First-principles data

| formula | space group | case | functional | remark | result |
|---|---|---|---|---|---|
| MoZn₃ | P6₃/mmc, No. 194 | - | r²SCAN | - | distance between nearest zinc atoms 2.69 Å; dNN(Mo–Zn) 2.70 Å |
| hexagonal MgB₂ | - | dilute solid solution of molybdenum | r²SCAN | it replaces Mg; with a chemical potential of -0.22 eV for the replaced atom | solution energy relative to the elemental solute -1.29 eV |
| Th₆Mg₂₃ | Fm-3m, No. 225 | - | r²SCAN | - | rms atomic displacement of thorium per Cartesian direction at 298 K 0.115 Å; rms atomic displacement of magnesium per Cartesian direction at 298 K 0.113 Å |
| NaPu₄Br₁₀ | I4/m, No. 87 | - | r²SCAN+rVV10 | - | Pu-site μ_spin magnitude (incl. SOC) 5.30 μ_B; net spin moment with SOC 22.49 μB per formula unit |